C₁₈H₂₄CuN₁₂O₁₀V₂ (P1̄) by r2SCAN+rVV10 -> 2p orbital population per O atom (occupied states) 4.4, barycentre of the filled part of the O 2p band referenced to the valence band edge E_v -3.71 eV, 2p orbital population per N atom (occupied states) 3.6, barycentre of the filled part of the N 2p band referenced to the valence band edge E_v -5.87 eV, 1s orbital population per H atom (occupied states) 0.6, barycentre of the filled part of the H 1s band referenced to the valence band edge E_v -7.52 eV
SrCaFeNbO₆ (F4̄3m) by r2SCAN -> average on-site plus induced spin moment μ_s per Fe 4.94 μB
TiRh₈Sn₂ (Immm) by r2SCAN -> atomic volume 15.7 Å³ per atom
YScAg₂Sn₂ (P3m1) by r2SCAN -> absorptive part of the interband relative permittivity at 3 eV 14, absorptive part of the interband relative permittivity at 5 eV 8.8